{"formula": "trigonal Mg-Ir-Ag compound Mg6Ir2Ag", "sg": "#164", "xc": "MACE-MPA-0 (machine-learned potential)", "unit cell volume (Z = 1) [Å³]": 156.2, "volume per atom [Å³]": 17.36}
{"formula": "TiNb3Re2B4", "sg": "Pmm2", "xc": "r2SCAN", "unit cell volume [Å³]": 120.2, "number of atoms in the cell": 10}
{"formula": "NbTe4", "sg": "P4/mcc", "xc": "PET-OMat-S (machine-learned potential)", "unit cell volume (Z = 2) [Å³]": 299.6}
{"formula": "HfGa2", "sg": "P6/mmm", "xc": "PET-MAD-S 1.6 (machine-learned potential)", "remark": "doubtful: it relaxed to a cell whose proportions differ from the given one's by over 8%", "unit cell volume [Å³]": 51.03, "number of formula units Z": 1}
{"formula": "tetragonal indium titanium telluride InTiTe2", "sg": "#123", "xc": "SevenNet-0 (machine-learned potential)", "unit cell volume [Å³]": 110.1, "number of atoms in the cell": 4, "volume per atom [Å³]": 27.53}
{"formula": "monoclinic Al4Se3S3", "sg": "#8", "xc": "r²SCAN+rVV10", "unit cell volume [Å³]": 424.8, "number of formula units Z": 2, "volume per atom [Å³]": 21.24}
{"formula": "NaCrO2", "sg": "C2/m", "xc": "r2SCAN", "unit cell volume [Å³]": 80.92, "number of atoms in the cell": 8, "volume per atom [Å³]": 10.11}
{"formula": "tetragonal cadmium zinc telluride CdZnTe2", "sg": "#115", "xc": "PBEsol", "unit cell volume (4 atoms) [Å³]": 122.8}
{"formula": "orthorhombic Pa-Al compound PaAl4", "sg": "#74", "xc": "BEEF-vdW", "unit cell volume (20 atoms) [Å³]": 383.4}
{"formula": "monoclinic Ta2SiGe", "sg": "#10", "xc": "vdW-DF2", "unit cell volume [Å³]": 70.71, "number of formula units Z": 1}
{"formula": "tetragonal TaSiAs", "sg": "#129", "xc": "PBEsol", "unit cell volume [Å³]": 94.86, "number of atoms in the cell": 6}
{"formula": "monoclinic zinc oxide Zn3O", "sg": "#5", "xc": "r2SCAN", "unit cell volume (160 atoms) [Å³]": 2131, "volume per atom [Å³]": 13.32}